{"formula": "trigonal TiTa2Si2C5", "sg": "P3m1", "xc": "DFT (LDA)", "unit cell volume (Z = 1) [Å³]": 119.9, "volume per atom [Å³]": 11.99}
{"formula": "Al3BP3As", "sg": "Pmm2", "xc": "GFN1-xTB (tight binding)", "unit cell volume [Å³]": 151.1, "number of formula units Z": 1, "volume per atom [Å³]": 18.88}
{"formula": "orthorhombic ScZr3C3O", "sg": "Amm2", "xc": "DFT-r2SCAN", "unit cell volume [Å³]": 203.4, "number of atoms in the cell": 16, "volume per atom [Å³]": 12.71}
{"formula": "CrMn2Cl6", "sg": "C2/m", "xc": "r2SCAN+rVV10", "unit cell volume (18 atoms) [Å³]": 402.8, "volume per atom [Å³]": 22.38}
{"formula": "cubic AlCu", "sg": "Pm-3m", "xc": "EAM (force field)", "unit cell volume [Å³]": 22.91, "number of atoms in the cell": 2}
{"formula": "ZrGeO4", "sg": "R-3m", "xc": "DFT-PBEsol", "unit cell volume (hexagonal axes, 18 atoms) [Å³]": 180.5}
{"formula": "orthorhombic ThRe2Si2", "sg": "Imma", "xc": "DFT-r2SCAN", "unit cell volume [Å³]": 358.4, "number of atoms in the cell": 20}
{"formula": "KNaO", "sg": "Cmmm", "xc": "DFT-r2SCAN", "unit cell volume (12 atoms) [Å³]": 247.7, "volume per atom [Å³]": 20.64}
{"formula": "YBiHgO4", "sg": "C2/m", "xc": "DFT-r2SCAN", "unit cell volume [Å³]": 440.7, "number of formula units Z": 4}
{"formula": "Se", "sg": "Pmma", "xc": "DFT-PBE", "unit cell volume [Å³]": 100.8, "number of atoms in the cell": 4}
{"formula": "NiPS3", "sg": "C2/m", "xc": "rev-vdW-DF2", "unit cell volume (20 atoms) [Å³]": 362.0}
{"formula": "trigonal Y3SbTe2", "sg": "P-3m1", "xc": "DFT-r2SCAN", "unit cell volume [Å³]": 177.3, "number of formula units Z": 1, "volume per atom [Å³]": 29.55}